Formula, Symmetry, Method, Average interband contribution to Im(ε) in the 800–2500 nm range
MoPdPt14, P4/mmm, r²SCAN, 95